Simulation summary

| Compound | Symmetry | Method | Z(VBM) | Quasiparticle weight at the conduction band minimum |
|---|---|---|---|---|
| CuBiO2 | C2/m, monoclinic | GW (G0W0 from r2SCAN) | 0.68 | 0.81 |
| Zr2NiRuBi2 | I-42d | GW (G0W0 from r2SCAN) | 0.76 | 0.73 |
| Cu2Ga2TeSe3 | C2 | GW (G0W0 from r2SCAN) | 0.70 | 0.76 |